First-principles data

r2SCAN gives MgZr3O (space group Pm-3m) a volume of the conventional unit cell of 91.45 Å³ and a number of formula units Z of 1.
r²SCAN+rVV10 predicts that Na<sub>4</sub>Hf<sub>3</sub>Be<sub>8</sub> (space group R-3m) has a volume of the conventional unit cell (hexagonal axes) of 860.4 Å³ and a number of formula units Z of 3.